At the DFT (r2SCAN) level, La2Ni3PdAs4 (P-4m2) shows a G of 53.2 GPa, an elastic modulus (E) of 139 GPa, a Poisson's ratio σ of 0.31, a crystal density of 8.08 g cm⁻³, a bulk modulus −V(∂P/∂V) of 122 GPa and a universal elastic anisotropy (AU) of 0.11. According to DFT (r2SCAN), AuNb2Hf2 (I4/mmm, no. 139) has a G of 55.3 GPa, an elastic modulus (E) of 148 GPa, a Poisson's ratio σ of 0.34, a crystal density of 12.8 g cm⁻³, a bulk modulus −V(∂P/∂V) of 152 GPa and a universal elastic anisotropy (AU) of 0.08. At the DFT (r2SCAN) level, La3O7 (C2/m, no. 12) shows a G of 19 GPa and an elastic modulus (E) of 50 GPa. According to DFT (r2SCAN), Ta2Al2FeMn3N8 (Pc, no. 7) has a G of 56 GPa and an elastic modulus (E) of 149 GPa.